First-principles data

We ran r2SCAN+U on monoclinic NaNdFeWO6 (P2_1, No. 4) and found that its μ_net without 4f moments is 0.00 μB per formula unit.

We ran r2SCAN+rVV10 on orthorhombic Dy5CoSb2 (Pnma, No. 62) and found that its μ_net without 4f moments is 0.00 μB per formula unit.

When trigonal TlHoCoCl6 (P312, No. 149) is calculated with r2SCAN+U+rVV10, the μ_net without 4f moments is 0.00 μB per formula unit.

When monoclinic Dy2CuB8O16 (P2_1/c, No. 14) is calculated with DFT-r2SCAN, the μ_net without 4f moments is 1 μB per formula unit and the magnetic polarization J with 4f moments omitted is 0.044 T.

When HoCoGa (Pnma) is calculated with DFT-r2SCAN, the μ_net without 4f moments is 0.00 μB per formula unit.

We ran DFT-r2SCAN on Pr3CoGe2 (Pnma) and found that its μ_net without 4f moments is 0.07 μB per formula unit, its magnetic polarization J with 4f moments omitted is 0.005 T and its degree of spin polarisation at the Fermi energy in per cent (4f moments omitted) is -70.